Calculated properties

| formula | space group | system | method | remark | directionally averaged κ_L at room temperature (BTE, r2SCAN+U) [W/mK] | smallest principal value of the lattice thermal conductivity tensor at room temperature from the Boltzmann transport equation with r²SCAN+U [W/mK] | κ_L,max/κ_L,min at room temperature from the r²SCAN+U phonon BTE |
|---|---|---|---|---|---|---|---|
| cubic Cs2Ni2W3O12 | P2_13 | temperature: 300 | Boltzmann equation in r²SCAN+U | without scattering by spins | 0.77 | 0.77 | 1.00 |